Computed values

| Formula | Space group | Method | Volume [Å3/atom] |
|---|---|---|---|
| La2NI2Br | No. 72 | r2SCAN | 30.8 |
| NaPo6Te2 | P-3m1 | r2SCAN | 35.7 |